Calculated properties

(NH4)2SiF6 (ammonium hexafluorosilicate) (Fm-3m); r2SCAN; distance of the first peak above the first inflection 0.6 eV